Task: estimate the r2SCAN result for Y2RuGe (Amm2).
Answer: volume-normalized absorption cross section of a small nanosphere in water (400–700 nm) 16 μm²/μm³ and volume-normalized absorption cross section of a small nanosphere in water (700–1350 nm) 4.6 μm²/μm³

Q: What does r2SCAN give for the (111) surface of YCu4Si2 (Cmmm)?
A: The surface energy σ is 1.58 J m-2.

Task: estimate the r²SCAN with HSE06 band edges result for F on O's site in TiO2(B) (C2/m) (site 4i at 0.13 0 0.5, in the growth that favours it most) (remark: further charges may be stable).
Answer: midgap formation energy -1.44 eV

Task: estimate the HSE06 result for Se vacancy in MoSeS (P-3m1).
Answer: (0/-1) thermodynamic transition level above the valence band edge 0.77 eV and (0/-1) thermodynamic transition level below the conduction band edge 0.49 eV